First-principles data

## ZnO(101̄0)/Ba₂ZrS₄(001) heterojunction
r2SCAN+rVV10 with HSE06 band edges results
valence band offset (ZnO relative to Ba₂ZrS₄): -0.599 eV
conduction band offset (ZnO relative to Ba₂ZrS₄): 0.561 eV

## I-42d ZnSnP2(100) on Cmc21 Cs2S3(010)
r2SCAN+rVV10 with HSE06 band edges results
valence band offset (ZnSnP₂ relative to Cs₂S₃): -0.767 eV
conduction band offset (ZnSnP₂ relative to Cs₂S₃): -1.47 eV

## KNdS₂(101̄4)/AlF₃(112̄0) heterojunction
r2SCAN+rVV10 with HSE06 band edges results
remark: 4f levels left out
valence band offset (KNdS₂ relative to AlF₃): 6.05 eV
conduction band offset (KNdS₂ relative to AlF₃): -1.63 eV

## SrHBr(001)/hexagonal MoS₂(0001) heterojunction
r2SCAN+rVV10 with HSE06 band edges results
valence band offset (SrHBr relative to MoS₂): -1.21 eV
conduction band offset (SrHBr relative to MoS₂): 2.12 eV

## ZrS₃(001)/TiO₂(101) [I4₁/amd] heterojunction
r2SCAN+rVV10 with HSE06 band edges results
valence band offset (ZrS₃ relative to TiO₂): 1.45 eV
conduction band offset (ZrS₃ relative to TiO₂): -0.18 eV

## BAs(110)/NaF(100) heterojunction
r2SCAN+rVV10 with HSE06 band edges results
valence band offset (BAs relative to NaF): 3.48 eV
conduction band offset (BAs relative to NaF): -3.60 eV

## Sr₂Ta₂O₇(010)/BaMg₂Sb₂(0001) heterojunction
r2SCAN+rVV10 with HSE06 band edges results
valence band offset (Sr₂Ta₂O₇ relative to BaMg₂Sb₂): -4.37 eV
conduction band offset (Sr₂Ta₂O₇ relative to BaMg₂Sb₂): -1.17 eV

## InP(110)/AgInS₂(110) heterojunction, fit 2
r2SCAN+rVV10 with HSE06 band edges results
remark: not checked against measurements
valence band offset (InP relative to AgInS₂): 0.44 eV
conduction band offset (InP relative to AgInS₂): 0.37 eV

## Fd-3m C(111) on I-42d CuBS2(103)
r2SCAN+rVV10 with HSE06 band edges results
valence band offset (C relative to CuBS₂): -0.599 eV
conduction band offset (C relative to CuBS₂): 1.97 eV

## ScAlN₂(010) [wurtzite (10-10)]/ZnV₂O₆(001) heterojunction
r2SCAN+rVV10 with HSE06 band edges results
valence band offset (ScAlN₂ relative to ZnV₂O₆): 1.08 eV
conduction band offset (ScAlN₂ relative to ZnV₂O₆): 1.70 eV

## PbS(100)/BP(110) heterojunction
r2SCAN+rVV10 with HSE06 band edges results
valence band offset (PbS relative to BP): 0.68 eV

## Pm-3m LaAlO3(110) on R-3 Y6WO12(10-11)
r2SCAN+rVV10 with HSE06 band edges results
valence band offset (LaAlO₃ relative to Y₆WO₁₂): 0.73 eV
conduction band offset (LaAlO₃ relative to Y₆WO₁₂): 1.18 eV